Within r²SCAN, Ni₄AuAl₃ (P4/mmm, No. 123) is found to have a unit cell volume (8 atoms) of 98.24 Å³.
Within PET-OMat-S (machine-learned potential), Nb₂AsP (Imm2, No. 44) is found to have a cell volume of 136.1 Å³ and a number of formula units Z of 2.
In₃NAs₂ (I4̄m2, No. 119) was studied in GGA-PBEsol, where its unit cell volume equals 278.8 Å³ and its number of formula units Z equals 2.
HfTi₂S₆ (P3̄1m, No. 162) was studied in vdW-DF-cx, where its unit-cell volume equals 177.0 Å³, its number of atoms in the cell equals 9 and its volume per atom equals 19.67 Å³.